Calculations on orthorhombic LaAg$_{2}$Si$_{2}$ in Fmmm with MS0 yield a cell volume V (Z = 4) of 387.0 Å³.
Calculations on cubic gold monoiodide (AuI) in F$\bar{4}$3m with DFT-r2SCAN yield a unit-cell volume (8 atoms) of 269.8 Å³.
Calculations on cubic Mg$_{3}$Ca in Fm$\bar{3}$m with r²SCAN-L yield a conventional cell volume (16 atoms) of 401.5 Å³.
Calculations on zinc-blende ZnS in F$\bar{4}$3m with DFT-PBEsol yield a cell volume V of 154.1 Å³ and a number of formula units Z of 4.
Calculations on triclinic ScPtGe$_{2}$As$_{5}$ in P$\bar{1}$ with r²SCAN+rVV10 yield a cell volume of 1549 Å³ and a number of atoms in the cell of 72.
Calculations on monoclinic Sr$_{6}$Sb$_{2}$PSe in P2$_{1}$/c with r²SCAN+rVV10 yield a unit cell volume (Z = 2) of 722.2 Å³.
With DFT-r2SCAN, we obtain for orthorhombic Sc$_{15}$RhMo$_{8}$O$_{48}$ in Fmm2 a unit cell volume of 3347 Å³, a number of atoms in the cell of 288 and a volume per atom of 11.62 Å³.
With DFT-HSE06, we obtain for cubic TiZrMo$_{4}$ in F$\bar{4}$3m a unit cell volume of 415.6 Å³ and a number of formula units Z of 4.
Calculations on Ba2InAsSe5 in Cmc21 with r²SCAN+rVV10 yield a unit-cell volume (Z = 4) of 1040 Å³.
With DFT-PBEsol, we obtain for tetragonal TiFe$_{2}$AlO$_{6}$ in P4/mmm (remark: doubtful) a volume of the conventional unit cell (Z = 1) of 97.75 Å³.
Calculations on trigonal HfMo$_{2}$Mn in P3m1 with DFT-r2SCAN yield a cell volume V (Z = 3) of 203.3 Å³.
With DFT-PBEsol, we obtain for scheelite-type lead(II) molybdate a volume of the unit cell (Z = 4) of 351.7 Å³.
With DFT-PBE, we obtain for L12 TaCo$_{3}$ in Pm$\bar{3}$m a unit cell volume of 48.25 Å³, a number of formula units Z of 1 and a volume per atom of 12.06 Å³.
Calculations on orthorhombic lithium stannate (Li$_{2}$SnO$_{3}$) in Cmmm with WC yield a volume of the unit cell (12 atoms) of 129.4 Å³.
Calculations on Tl2CeSe3 in P2_1/m with r²SCAN+rVV10 yield a cell volume V of 367.1 Å³, a number of atoms in the cell of 12 and a volume per atom of 30.59 Å³.
With DFT (LDA), we obtain for rhombohedral V$_{2}$CGe in R$\bar{3}$m a unit cell volume (hexagonal axes, Z = 3) of 138.2 Å³.
Calculations on trigonal antimony(III) selenide (Sb$_{2}$Se$_{3}$) in P$\bar{3}$m1 with r²SCANh yield a volume of the unit cell of 142.8 Å³ and a number of atoms in the cell of 5.
With DFT-r2SCAN, we obtain for trigonal Hf$_{2}$Zr$_{2}$C in P$\bar{3}$m1 a cell volume (Z = 1) of 95.92 Å³.
Calculations on trigonal MgZnW$_{2}$N$_{4}$ in P$\bar{3}$m1 with DFT-r2SCAN yield a unit cell volume of 79.28 Å³ and a number of formula units Z of 1.
Calculations on tetragonal LuGa$_{2}$Al$_{2}$ in I4/mmm with r²SCAN-L yield a unit-cell volume (10 atoms) of 182.6 Å³.
Calculations on orthorhombic ordered Zn$_{0.5}$Cd$_{0.5}$S in Pmc2$_{1}$ with r²SCAN+D3(BJ)-ATM yield a cell volume of 176.6 Å³ and a number of atoms in the cell of 8.
With DFT-r2SCAN, we obtain for hexagonal Zr$_{2}$AsTe in P6$_{3}$/mmc a conventional cell volume (Z = 2) of 181.8 Å³.
With r²SCAN+rVV10, we obtain for orthorhombic Na$_{3}$Sr$_{2}$GaAs$_{2}$Te$_{2}$ in Ibam a cell volume (Z = 4) of 1153 Å³.
With DFT-PBEsol, we obtain for tetragonal CuIn$_{3}$As$_{2}$Se$_{2}$ in P$\bar{4}$m2 a unit cell volume of 209.4 Å³, a number of formula units Z of 1 and a volume per atom of 26.18 Å³.
Calculations on tetragonal Mn$_{2}$AgAl$_{3}$ in P4/mmm with DFT-r2SCAN yield a volume of the conventional unit cell of 86.02 Å³ and a number of formula units Z of 1.
Calculations on rock-salt titanium mononitride with vdW-DF3-opt2 yield a cell volume V (8 atoms) of 75.28 Å³ and a volume per atom of 9.410 Å³.
Calculations on orthorhombic Al$_{4}$NAs$_{3}$ in Pmm2 with DFT-PBEsol yield a unit-cell volume of 151.3 Å³, a number of formula units Z of 1 and a volume per atom of 18.91 Å³.
Calculations on monoclinic Ca$_{4}$FeO$_{5}$ in C2/m with r²SCAN+U yield a unit cell volume (Z = 2) of 260.6 Å³.
Calculations on Na2Mn3SbO8 in P31c with PBE+U yield a unit cell volume (28 atoms) of 340.8 Å³.
Calculations on tetragonal SrMgIn$_{3}$ in I$\bar{4}$m2 with PET-MAD-S 1.6 (machine-learned potential) yield a unit cell volume (10 atoms) of 278.4 Å³.
With DFT-r2SCAN, we obtain for tetragonal magnesium fluoride (MgF$_{2}$) in I4$_{1}$/amd a volume of the conventional unit cell of 143.6 Å³ and a number of formula units Z of 4.
With HISS, we obtain for orthorhombic Sr$_{2}$Bi$_{2}$Se$_{7}$ in Imma a unit cell volume (44 atoms) of 1334 Å³ and a volume per atom of 30.32 Å³.